Task: estimate the r2SCAN+rVV10 with HSE06 band edges result for a Mg-on-Sn antisite defect in As4Mg2SiSn (space group I-4, no. 82) (remark: further charges may be stable).
Answer: transition level above valence band (-1/-2) 0.76 eV and transition level below conduction band (-1/-2) 1.13 eV

Task: estimate the DFT-r2SCAN result for electrons trapped by the film itself in amorphous Al2SiO5 (mean over sites) (remark: the same calculation in HSE06 failed its lab check; a learned potential made the glass).
Answer: transition level above valence band (0/-1) 4.79 eV, transition level above valence band (-1/-2) 4.09 eV and transition level above valence band (0/-2) 4.44 eV

Task: estimate the r2SCAN with HSE06 band edges result for Cr incorporated on the Sb sublattice in kyawthuite (bismuth antimonate).
Answer: transition level above valence band (-1/-2) 2.38 eV and transition level below conduction band (-1/-2) 1.91 eV

Task: estimate the r2SCAN with HSE06 band edges result for C incorporated on the O sublattice in As2CaO6 (space group P-31m, no. 162) (remark: further charges may be stable).
Answer: transition level above valence band (0/-1) 4.21 eV

Task: estimate the r2SCAN+rVV10 with HSE06 band edges result for N incorporated on the S sublattice in 1T-titanium disulfide.
Answer: transition level above valence band (0/-1) 0.00 eV and transition level below conduction band (0/-1) 0.62 eV

Task: estimate the DFT-HSE06 result for interstitial Ge in pyrochlore Y2Ge2O7 (space group Fd-3m) (remark: further charges may be stable).
Answer: transition level above valence band (+4/+2) 2.84 eV, transition level below conduction band (+4/+2) 2.35 eV, transition level above valence band (+2/0) 4.29 eV and transition level below conduction band (+2/0) 0.89 eV

Q: What does DFT-r2SCAN give for a C-on-Si antisite defect adjacent to O incorporated on the C sublattice in 4H-silicon carbide?
A: The transition level above valence band (+2/+1) is 0.90 eV and the transition level above valence band (+1/0) is 2.15 eV.

Q: What does PBE0 give for a H interstitial adjacent to a N interstitial in aluminum nitride?
A: The transition level above valence band (+2/+1) is 0.79 eV, the transition level above valence band (+1/0) is 2.28 eV and the transition level above valence band (0/-2) is 4.80 eV.

Task: estimate the DFT-HSE06 result for a Hf-on-Sr antisite defect in tetragonal perovskite strontium hafnate (remark: The perfect crystal gains by a distortion that a defect or a carrier set off in another calculation, so it is probably unstable at 0 K, and these numbers are for the undistorted form).
Answer: transition level above valence band (-1/-2) 5.43 eV and transition level below conduction band (-1/-2) 0.30 eV

Task: estimate the DD-RSH-CAM result for Li on Mg's site in Mg2SiO4 (space group Cmc21) (site 4a at 0 0.36 0.17) (remark: further charges may be stable).
Answer: transition level above valence band (0/-1) 2.14 eV and transition level below conduction band (0/-1) 6.56 eV

Task: estimate the DFT-HSE06 result for Mg incorporated on the Y sublattice in O6Sc3Y (space group P21/m, no. 11).
Answer: transition level above valence band (+1/-1) 0.72 eV and transition level below conduction band (+1/-1) 3.55 eV

Q: What does DFT-HSE06 give for a F vacancy defect in Al6F21NaRb2 (space group C2, no. 5) (site 4c at 0.14 0.72 0.12) (remark: By its imaginary polar vibration the perfect crystal would distort at 0 K, and these numbers are for the undistorted form)?
A: The transition level above valence band (+1/0) is 7.38 eV, the transition level below conduction band (+1/0) is 2.19 eV, the transition level above valence band (0/-1) is 8.24 eV and the transition level below conduction band (0/-1) is 1.32 eV.

Task: estimate the r2SCAN+rVV10 with HSE06 band edges result for Sb incorporated on the Ge sublattice in δ-germanium disulfide (space group I41/acd, no. 142).
Answer: transition level above valence band (+1/0) 1.71 eV, transition level below conduction band (+1/0) 1.65 eV, transition level above valence band (0/-1) 2.00 eV and transition level below conduction band (0/-1) 1.36 eV

Q: What does DD-RSH-CAM give for a Te vacancy defect in zinc telluride (space group P63mc, no. 186) (site 2b at 1/3 2/3 0.84) (remark: further charges may be stable)?
A: The transition level above valence band (+2/0) is 0.92 eV, the transition level below conduction band (+2/0) is 1.89 eV, the transition level above valence band (0/-2) is 1.87 eV and the transition level below conduction band (0/-2) is 0.95 eV.

Q: What does r2SCAN with HSE06 band edges give for Cl incorporated on the O sublattice in barium zinc pyrophosphate (space group P-1, no. 2) (site 2i at 0.3 0.65 0.43)?
A: The transition level above valence band (+1/-1) is 4.42 eV and the transition level below conduction band (+1/-1) is 2.09 eV.

Task: estimate the DFT-HSE06 result for Li incorporated on the Zn sublattice in AsGePZn (space group Cc, no. 9).
Answer: transition level above valence band (0/-1) 0.03 eV and transition level below conduction band (0/-1) 1.58 eV

Q: What does r2SCAN with HSE06 band edges give for F incorporated on the O sublattice in silver metaphosphate (space group P21/c, no. 14) (site 4e at 0.38 0.73 0.06)?
A: The transition level above valence band (+1/-1) is 2.83 eV and the transition level below conduction band (+1/-1) is 0.99 eV.

Task: estimate the DFT-HSE06 result for Cr incorporated on the Mg sublattice in B6Ba2MgO12 (space group R-3, no. 148) (remark: further charges may be stable).
Answer: transition level above valence band (-2/-3) 6.95 eV and transition level below conduction band (-2/-3) 0.24 eV

Task: estimate the DD-RSH-CAM result for F incorporated on the O sublattice in α-niobium dioxide (site 16f at 0.12 0.02 0.75) (remark: further charges may be stable; The perfect crystal gains by a distortion that a defect or a carrier set off in another calculation, so it is probably unstable at 0 K, and these numbers are for the undistorted form).
Answer: transition level above valence band (+1/0) 1.08 eV and transition level below conduction band (+1/0) 0.44 eV

Task: estimate the r2SCAN with HSE06 band edges result for a B vacancy defect in BBrO3Pb2 (space group P321, no. 150) (remark: further charges may be stable).
Answer: transition level above valence band (+2/+1) 0.57 eV, transition level below conduction band (+2/+1) 3.72 eV, transition level above valence band (+1/-1) 1.19 eV, transition level below conduction band (+1/-1) 3.09 eV, transition level above valence band (-2/-3) 2.23 eV and transition level below conduction band (-2/-3) 2.05 eV

Task: estimate the DFT-HSE06 result for S incorporated on the O sublattice adjacent to a H interstitial in monoclinic hafnia (space group P21/c, no. 14) (remark: S_O–H_i(+5) may not be converged; a level of S_O–H_i may be missing).
Answer: transition level above valence band (+5/+3) 1.21 eV and transition level below conduction band (+5/+3) 4.48 eV

Task: estimate the DD-RSH-CAM result for interstitial H in InGa2Te3 (space group C2/m).
Answer: transition level above valence band (+1/-1) 1.13 eV and transition level below conduction band (+1/-1) 0.68 eV

Task: estimate the DFT-HSE06 result for Sn incorporated on the In sublattice in AlInO4Zn (space group Cmcm, no. 63).
Answer: transition level above valence band (+1/0) 3.30 eV and transition level below conduction band (+1/0) 0.03 eV

Task: estimate the DFT-HSE06 result for Sn on C's site next to a vacancy of C in C (space group Fd-3m).
Answer: transition level above valence band (-1/-2) 3.10 eV and transition level below conduction band (-1/-2) 2.20 eV

Task: estimate the DFT-HSE06 result for Al vacancy in θ-Al2O3 (space group C2/m).
Answer: transition level above valence band (0/-1) 1.17 eV, transition level below conduction band (0/-1) 5.40 eV, transition level above valence band (-1/-2) 1.88 eV and transition level below conduction band (-1/-2) 4.69 eV

Task: estimate the r2SCAN with HSE06 band edges result for Al on Si's site in K-phase YSiO2N (space group C2/c) (site 8f at 0.2 0.21 0.12) (remark: further charges may be stable; By its imaginary polar vibration the perfect crystal would distort at 0 K, and these numbers are for the undistorted form).
Answer: transition level above valence band (0/-1) 1.06 eV and transition level below conduction band (0/-1) 4.71 eV

Q: What does DFT-HSE06 give for an O interstitial in A-type lanthana (remark: the host may rearrange around O_i(+2))?
A: The transition level above valence band (+2/0) is 0.82 eV and the transition level below conduction band (+2/0) is 4.48 eV.

Task: estimate the r2SCAN with HSE06 band edges result for a Ta interstitial in aluminum tantalate (space group I41md, no. 109) (remark: further charges may be stable).
Answer: transition level above valence band (+1/0) 3.86 eV, transition level below conduction band (+1/0) 0.42 eV, transition level above valence band (0/-1) 4.08 eV and transition level below conduction band (0/-1) 0.19 eV

Q: What does DD-RSH-CAM give for Li incorporated on the Cd sublattice in Cd4SeTe3 (space group R3m, no. 160) (site 3a at 0 0 0)?
A: The transition level above valence band (0/-1) is 0.07 eV and the transition level below conduction band (0/-1) is 1.51 eV.

Task: estimate the r2SCAN with HSE06 band edges result for a Ca interstitial in BCa3N3 (space group P4/mmm, no. 123) (remark: further charges may be stable).
Answer: transition level above valence band (+2/+1) 1.23 eV and transition level below conduction band (+2/+1) 0.09 eV

Task: estimate the DFT-HSE06 result for Tb incorporated on the Cd sublattice in CdCu2S2SiTe2 (space group Fmm2, no. 42) (remark: 4f levels left out).
Answer: transition level above valence band (+1/0) 1.15 eV and transition level below conduction band (+1/0) 0.02 eV

Task: estimate the r2SCAN+rVV10 with HSE06 band edges result for F incorporated on the S sublattice in Cd4S3Se (space group Pmn21, no. 31) (site 2a at 0 0.83 0.11) (remark: further charges may be stable).
Answer: transition level above valence band (+1/-1) 1.91 eV and transition level below conduction band (+1/-1) 0.14 eV